First-principles data

[PBEsol+DMFT] Ta3V [P2/m]: electronic specific-heat coefficient γ = 17.792 mJ/(mol K²)
[DFT (r2SCAN)] Bi-doped PdAl (Bi on 5/12 Al sites) (remark: it fails the test of stability): relative formation volume ΔVf/V_elements = -10.66 %, formation enthalpy = -0.5541 eV/atom, energy relative to the lowest-energy decomposition products = 0.1253 eV/atom
[PET-OMAD-S (machine-learned potential)] CaMgTi2O6 [R3]: directionally averaged linear coefficient of thermal expansion (CTE) at room temperature = 8.322 ×10⁻⁶ K⁻¹, mode-averaged Grüneisen parameter at room temperature = 1.321, molar heat capacity at constant pressure and 300 K = 190.9 J/(mol K), absolute entropy at 298.15 K = 165.9 J/(mol K)
[PBEsol+DMFT] MoSi2-type Zr2Pd [I4/mmm], +1.5% shear strain between [110] and [001]: electronic specific-heat coefficient γ = 5.448 mJ/(mol K²)
[r2SCAN+rVV10] Cu2HgGeTe3S [Cm]: CV,m at 50 K = 85.6 J/(mol K), CV,m at 100 K = 144.0 J/(mol K), CV,m at 200 K = 180.8 J/(mol K), CV,m at 298 K = 190.4 J/(mol K), CV,m at 600 K = 197.6 J/(mol K), CV,m at 1000 K = 198.4 J/(mol K)
[r2SCAN+rVV10] chalcopyrite ZnSnAs₂ [I4̄2d]: CV,m at 50 K = 32.8 J/(mol K), CV,m at 100 K = 64.8 J/(mol K), CV,m at 200 K = 88.0 J/(mol K), CV,m at 298 K = 94.0 J/(mol K), CV,m at 600 K = 98.4 J/(mol K), CV,m at 1000 K = 99.2 J/(mol K); vs experiment: heat capacity 96.4 J/(mol K)
[PBEsol+DMFT] cubic Hf₃VC₄ [Pm3̄m]: electronic specific-heat coefficient γ = 7.912 mJ/(mol K²)
[DFT (r2SCAN)] CaMg6ZnO8 [P4/mmm]: vibrational entropy S_vib at T = 50 K = 5 J/(mol K), vibrational entropy S_vib at T = 100 K = 38 J/(mol K), vibrational entropy S_vib at T = 200 K = 155 J/(mol K), vibrational entropy S_vib at T = 298 K = 266 J/(mol K), vibrational entropy S_vib at T = 600 K = 507 J/(mol K), vibrational entropy S_vib at T = 1000 K = 702 J/(mol K)